compound; space group; case; functional; result
Rb4Pd3Br10; I4/mmm; -; r²SCAN+rVV10; "Rb 4p electron count per atom (filled states) 6.0; Rb 4p-band center vs. E_F (occupied states) -10.26 eV; Pd 4d electron count per atom (filled states) 8.9; Pd 4d-band center vs. E_F (occupied states) -2.54 eV; Br 4p electron count per atom (filled states) 5.5; Br 4p-band center vs. E_F (occupied states) -2.58 eV"
K2CrHf2S6; C2/m; -; DFT-HSE06; calculated electronic band gap 1.49 eV
tetragonal Zn2SnSe4; No. 82; Se self-interstitial, under the most favorable growth conditions for the defect; r²SCAN+rVV10 with HSE06 band edges; defect formation energy E^f for a mid-gap Fermi level 1.97 eV
tetragonal K2HgGeO4; No. 82; -; r²SCAN + spin-orbit coupling; "magnitude of the valence-band spin splitting 31 meV; spin splitting Δ_CB 0.00 meV"
tetragonal MnCo4Ge6; No. 121; -; DFT-PBEsol; "minority-spin electron-phonon coupling constant λ 0.69; transport e-ph coupling strength of minority-spin electrons 0.68"
monoclinic LiGaAs2O7; No. 5; -; r²SCAN shifted to the HSE06 gap; "photon energy hν at the 1 per micron onset of direct absorption 5.29 eV; calculated blueshift of the absorption onset from the bandgap 0.26 eV; photon energy hν at the 10 per micron onset of direct absorption 6.17 eV; α_dir(589 nm) 0.00 per μm; ideal solar cell efficiency η (thickness L = 0.5 μm, direct absorption) 0.0 %"
monoclinic Sr2Al2SiO7; No. 4; -; DFT-r2SCAN; "vib. free energy (50 K) 80 meV atom⁻¹; vib. free energy (100 K) 79 meV atom⁻¹; vib. free energy (200 K) 71 meV atom⁻¹; vib. free energy (298 K) 56 meV atom⁻¹; vib. free energy (600 K) -22 meV atom⁻¹; vib. free energy (1000 K) -180 meV atom⁻¹"
hexagonal Sr5Ga5Si; No. 187; -; DFT-r2SCAN; "unscreened plasma energy of the conduction electrons 2.49 eV; lowest bare plasma energy over all polarisations 2.02 eV; lowest-energy plasmon 11.64 eV; solar energy absorption of an opaque layer 47 %; luminous transmittance of a 10 nm thick film 22 %; bandwidth of hyperbolic dispersion 0.00 eV"